Computed values

PET-OMAD-S (machine-learned potential) gives AsCdMg2P in Pmm2 a unit cell volume (15 atoms) of 305.2 Å³.

HSE gives the Pd-Ga compound PdGa5 in P-62m a unit cell volume (6 atoms) of 102.1 Å³.

BLYP gives BiAlO2S in P4mm a unit cell volume of 81.70 Å³ and a number of atoms in the cell of 5.

GGA-PBEsol gives HfZr2Ni4Ge4 (hafnium zirconium nickel germanide) in Immm a unit cell volume (22 atoms) of 322.0 Å³ and a volume per atom of 14.64 Å³.

optB88-vdW predicts that AgCl3 (silver chloride) in R-3m has a unit cell volume (hexagonal axes, Z = 3) of 315.5 Å³.

r²SCAN gives the Ti-V compound Ti2V in Cmmm a unit cell volume of 198.8 Å³ and a number of atoms in the cell of 12.

MACE-MPA-0 (machine-learned potential) gives the Cu-Zr compound CuZr in Cm a unit cell volume (16 atoms) of 284.6 Å³ and a volume per atom of 17.79 Å³.

r²SCAN+U predicts that NaNiF4 (sodium nickel fluoride) in Cmc21 has a unit cell volume of 285.6 Å³, a number of atoms in the cell of 24 and a volume per atom of 11.90 Å³.

GGA-PBE gives anti-Ruddlesden-Popper Ca4OSb2 in I4/mmm a unit cell volume of 363.5 Å³, a number of atoms in the cell of 14 and a volume per atom of 25.97 Å³.

GGA-PBE predicts that α-NiS in P63/mmc has a unit cell volume of 53.50 Å³ and a number of atoms in the cell of 4.

r²SCAN+rVV10 predicts that La4CuP4O in R-3m has a unit cell volume (hexagonal axes) of 1406 Å³ and a number of formula units Z of 6.

GGA-PBEsol predicts that Ba2TiZrO6 in P4/mmm has a unit cell volume of 135.6 Å³, a number of formula units Z of 1 and a volume per atom of 13.56 Å³.